Rb₃Tm₂BiTe₆ in C2/m / r2SCAN+rVV10 / nearest neighbours (Tm–Te) 3.06 Å / nearest neighbours (Bi–Te) 3.14 Å / nearest neighbours (Rb–Te) 3.57 Å
SrHN in I4mm / DFT-PBEsol (remark: without LO-TO splitting) / highest zone-center phonon 3229 cm-1
C₁₀H₆B₂N₄F₄ in C2/m / r2SCAN+rVV10 / energy above hull 389 meV/atom / cohesive energy 5.36 eV/atom / density 1.76 g/cm³
AlPbTe₃ in P-31m / rev-vdW-DF2 / formation energy -0.1 eV/atom
beta-Y₂Si₂O₇, electrons / r2SCAN+SOC / highest power factor over relaxation time (300 K) 3.1 ×10¹⁰ W/(m K² s) / highest power factor over relaxation time (600 K) 9.8 ×10¹⁰ W/(m K² s) / highest power factor over relaxation time (900 K) 18 ×10¹⁰ W/(m K² s)
ZnAlPSe in R3m / DFT-r2SCAN / mean linear thermal expansion (1000 K) 6.8 ppm/K / mean linear thermal expansion (1300 K) 6.9 ppm/K
Cs₅Ga₃Se₇ in C2/m / DFT-HSE06 / theoretical least direct gap 3.25 eV / theoretical band gap with spin-orbit coupling 3.22 eV
TlCl₂ in I4₁/a, holes / HSE06+SOC (remark: The holes are so heavy that they may hop rather than move in bands, which the calculation assumes) / Seebeck coefficient at 900 K (doping 1e+18 per cm³) 821 μV/K / Seebeck coefficient at 900 K (doping 1e+19 per cm³) 622 μV/K / Seebeck coefficient at 900 K (doping 1e+20 per cm³) 424 μV/K / Seebeck coefficient at 900 K (doping 1e+21 per cm³) 226 μV/K
PbCe₂Si₂S₈ in Cc / DFT-r2SCAN / sizes of spin moments (with spin-orbit coupling, Ce) 0.98 μB
SbSiSe₃ in R-3, holes / r2SCAN+SOC (remark: The undoped crystal's own electrons and holes change the coefficient by 10 μV/K or more up to 10¹⁹ per cm³ at 900 K, and the second set's often at heavier doping and lower temperature too. Those values hang on the gap, and on giving electrons and holes the same relaxation time. r2SCAN usually makes a gap too narrow. HSE06 gives these bands a gap of 0.89 eV) / Seebeck coefficient at 600 K (doping 1e+18 per cm³) 560 μV/K / Seebeck coefficient at 600 K (doping 1e+19 per cm³) 368 μV/K / Seebeck coefficient at 600 K (doping 1e+20 per cm³) 183 μV/K / Seebeck coefficient at 600 K (doping 1e+21 per cm³) 65 μV/K
Na₅GdMo₄O₁₆ in I4₁/a / DFT-r2SCAN / isochoric specific heat at 298 K 0.548 J/(g K)
AuZr₂S₄ in Fd-3m / DFT-r2SCAN / absorption of a small sphere in water (400 to 700 nm) 13 μm²/μm³ / absorption of a small sphere in water (700 to 1350 nm) 4.6 μm²/μm³
Mg₃Ru₂CuSn₃ in P-62m / DFT-r2SCAN / mean interband ε2 from 800 to 2500 nm 30
Pm-3n V3Si(100) on Fm-3m Cs2TeCl6(100) / r2SCAN+rVV10 with HSE06 band edges (remark: this method failed a lab check: a barrier's change between two metals on one substrate) / electron barrier 1.45 eV / hole barrier 1.74 eV
In4As3P in P-43m / r2SCAN+rVV10 / volume 27 Å³/atom
Mg₃AuBi in P2₁/m / DFT-r2SCAN / states at the Fermi level per eV per atom of its element (Au 5d) 0.044 / states at the Fermi level per eV per atom of its element (Bi 6s) 0.021 / states at the Fermi level per eV per atom of its element (Bi 6p) 0.22
CaMgAgInSe4 in I-4 / optB88-vdW / electron effective mass 0.17 m_e
BaAu₉Zn₃ in C2/m / DFT-r2SCAN / formation energy -0.3 eV/atom
Mg₂Cr₃VS₈ in R-3m / DFT-r2SCAN / mean Bader charge (Mg) 1.67 e / mean Bader charge (Cr) 1.43 e / mean Bader charge (V) 1.57 e / mean Bader charge (S) -1.15 e
DyAuPb in F-43m, holes / DFT-HSE06 / highest power factor over relaxation time (300 K) 10 ×10¹⁰ W/(m K² s) / highest power factor over relaxation time (600 K) 26 ×10¹⁰ W/(m K² s) / highest power factor over relaxation time (900 K) 43 ×10¹⁰ W/(m K² s)
Ag₂CdSnS₄ in Pm / HSE12s / theoretical band gap 0.5 eV
Cs₃Re₃S₄I₄ in Fm-3m, neutral V(Cs), Cs-rich conditions / r2SCAN+rVV10 / unrelaxed formation energy 4.83 eV / change of net moment 0.9 μB
B₂NAs in Pmn2₁ / optPBE-vdW / formation energy 0.0 eV/atom
Pm-3m ScRh3(100) on Fm-3m SrTe(100) / r2SCAN+rVV10 (remark: this method failed a lab check: work of separation) / work of separation 1.48 J/m²
Cs2La4Cu4S9 in C2/m / r2SCAN+rVV10 / band centre from the valence band top (filled shells, Cu 3d) -1.87 eV / electrons per atom (filled shells, S 3p) 4.8 / band centre from the valence band top (filled shells, S 3p) -2.95 eV
MgMnTe2 in P-4m2 / r2SCAN+rVV10 / mean Bader charge (Mg) 1.60 e / mean Bader charge (Mn) 0.98 e / mean Bader charge (Te) -1.29 e
RbBS₂O₈ in P4/ncc / DFT-r2SCAN / mean Bader basin volume (Rb) 24.6 Å³ / mean Bader basin volume (B) 1.2 Å³ / mean Bader basin volume (S) 3.7 Å³ / mean Bader basin volume (O) 16.1 Å³
Mg₂TiFeRh₄ in P4/mmm / DFT-r2SCAN / field gradient Vzz (Rh) -2.90 ×10²¹ V/m² / field gradient's asymmetry (Rh) 0.85
RhPt₈Ga₆ in R-3 / DFT-r2SCAN / colour CIELAB (L*) 79 / colour CIELAB (a*) 0.00 / colour CIELAB (b*) 4 / colour CIELAB (C*) 4
AgMo₂SbO₈ in I-4 / DFT-r2SCAN / mean Bader basin volume (Ag) 16.3 Å³ / mean Bader basin volume (Mo) 9.8 Å³ / mean Bader basin volume (Sb) 14.8 Å³ / mean Bader basin volume (O) 13.1 Å³
orthorhombic CaTiO₃ in Pnma, N(O), 8d site (0.21, 0.54, 0.71) / r2SCAN with HSE06 band edges (remark: further charges may be stable; By its imaginary polar vibration the perfect crystal would distort at 0 K, and these numbers are for the undistorted form) / transition level above valence band (+3/-1) 1.83 eV / transition level below conduction band (+3/-1) 2.09 eV
Nb₆VRh in I4/mmm / DFT-r2SCAN / magnetic moment 0.0 μB/atom